First-principles data

derived from HSE06, and from the study of doping limits (r2SCAN+rVV10, against HSE06's band edges) run on Li3MgBeAl7Sb4Te8 (P1) finished: width of the Fermi-level window between the doping limits = 0.32 eV
derived from HSE06, and from the study of doping limits (r2SCAN+rVV10, against HSE06's band edges) run on Y2MgTe4 (Fd-3m) finished: width of the Fermi-level window between the doping limits = 2.04 eV